{"formula": "Ga8As7P", "sg": "F-43m", "case": "P-on-Ga antisite (PGa), crystallographic site 16e, x/a = 0.13, y/b = 0.13, z/c = 0.13", "xc": "DD-RSH-CAM", "remark": "further charges may be stable", "transition level ε(+/2+) measured from the VBM [eV]": 0.71, "transition level ε(+/2+) measured down from the CBM [eV]": 0.92, "transition level ε(0/+) measured from the VBM [eV]": 0.99, "transition level ε(0/+) measured down from the CBM [eV]": 0.64}
{"formula": "Y6BiAs3Se2", "sg": "C2/m", "xc": "r2SCAN+rVV10", "R at λ = 450 nm [%]": 33, "R at λ = 550 nm [%]": 28, "R at λ = 633 nm [%]": 25, "R at λ = 650 nm [%]": 25}
{"formula": "LaLiCdAs2", "sg": "P3m1", "xc": "r2SCAN0", "calculated direct band gap [eV]": 2.531}
{"formula": "NaOsAsO6", "sg": "C2", "xc": "r2SCAN meta-GGA", "energy separation to the next valence band of the same spin [eV]": 0.00}